Crystal	Symmetry	Theory	Remark	Result
MgAg2SiTe4	I-4	GGA-PBEsol	-	cell volume V 485.9 Å³; number of atoms in the cell 16
thallium bismuth sulfide	R-3m	r²SCAN	-	unit cell volume (hexagonal axes) 327.8 Å³; number of formula units Z 3
intermetallic CrCuAl	P4/nmm	AM05	-	volume of the unit cell 72.85 Å³; number of formula units Z 2
ZnGeSe2	R3m	DFT-LDA	-	unit cell volume (hexagonal axes) 271.0 Å³; number of formula units Z 3
Mo3ReS6Se2	P3m1	PBE+D3(BJ)	-	cell volume (12 atoms) 211.8 Å³; volume per atom 17.65 Å³
LiTiZr2O6 (lithium titanium zirconium oxide)	I4/m	GGA-PBEsol	-	unit cell volume 198.8 Å³; number of formula units Z 2
intermetallic Zr2V3Cr	R-3m	HSE	-	conventional cell volume (hexagonal axes, Z = 3) 285.7 Å³; volume per atom 15.87 Å³
lead titanate	R-3c	r²SCAN	-	unit cell volume (hexagonal axes) 365.4 Å³; number of atoms in the cell 30; volume per atom 12.18 Å³
hexagonal sodium bismuthide	P63/mmc	DFT-LDA	-	cell volume 231.5 Å³; number of atoms in the cell 8
ordered Sc0.25Ga0.25Al0.5N	P3m1	GGA-PBEsol	-	cell volume 92.79 Å³; number of atoms in the cell 8; volume per atom 11.60 Å³
PtCo3Si4	Amm2	MACE-MPA-0 (machine-learned potential)	-	volume of the conventional unit cell 192.0 Å³; number of atoms in the cell 16
CoRuGeSi	Pmn21	GGA-PBE	doubtful	cell volume V (Z = 2) 109.4 Å³; volume per atom 13.68 Å³
intermetallic Ti2RhPdGa2	P-6m2	GGA-PBEsol	-	unit cell volume (Z = 1) 86.70 Å³
defect chalcopyrite CdIn2Se4	I-4	r²SCAN	-	conventional cell volume 411.6 Å³; number of formula units Z 2; volume per atom 29.40 Å³
ordered CuCNTe0.5S0.5	Pm	MACE-MPA-0 (machine-learned potential)	-	unit cell volume 167.1 Å³; number of atoms in the cell 8
KAlSTe	Pmm2	GGA-PBE	-	unit cell volume 131.5 Å³; number of atoms in the cell 4
intermetallic LaZr2Ga2	I4/mmm	PET-OMat-S (machine-learned potential)	-	unit-cell volume 238.3 Å³; number of formula units Z 2; volume per atom 23.83 Å³
TlSnTe2	P-3m1	r2SCAN+rVV10	-	conventional cell volume (Z = 1) 130.6 Å³
intermetallic VRh	Pm-3m	PET-OMat-S (machine-learned potential)	-	unit cell volume 28.10 Å³; number of formula units Z 1; volume per atom 14.05 Å³
Mn2P3O10	P21/m	r2SCAN+U	-	cell volume (Z = 2) 356.1 Å³; volume per atom 11.87 Å³
YThPb6	Fm-3m	r²SCAN	-	unit-cell volume 932.5 Å³; number of formula units Z 4; volume per atom 29.14 Å³
intermetallic Ag6ZnIn	P4/mmm	GGA-PBE	-	unit cell volume 144.3 Å³; number of atoms in the cell 8
tetradymite-type Sb2SeTe2	R-3m	HSE06+D3(BJ)	-	unit cell volume (hexagonal axes) 430.2 Å³; number of atoms in the cell 15
GaAlBAs3	C2221	GGA-PBEsol	-	volume of the conventional unit cell (Z = 4) 461.0 Å³
MnAlSi (manganese aluminum silicide)	P4/nmm	r²SCAN	-	conventional cell volume 71.52 Å³; number of atoms in the cell 6; volume per atom 11.92 Å³
PtNiSi2 (platinum nickel silicide)	Pmc21	GGA-PBE	-	unit cell volume (8 atoms) 110.2 Å³; volume per atom 13.77 Å³
aluminum selenide	Imm2	r2SCAN+rVV10	-	unit cell volume (10 atoms) 247.7 Å³; volume per atom 24.77 Å³
SrLaPTe	R3m	HSE06+D3	-	unit cell volume (hexagonal axes) 366.0 Å³; number of formula units Z 3; volume per atom 30.50 Å³
Li4Mg4Ge3	P-3m1	r²SCAN	-	cell volume V (Z = 1) 195.2 Å³; volume per atom 17.75 Å³
Cd2InSbO2	I4/mmm	WC	-	cell volume V 221.4 Å³; number of atoms in the cell 12
intermetallic W3Mo3Al2	P-4m2	GGA-PBEsol	-	volume of the conventional unit cell 121.5 Å³; number of formula units Z 1
nickel tungstate	P21/c	GGA-PBEsol	-	unit-cell volume 127.4 Å³; number of formula units Z 2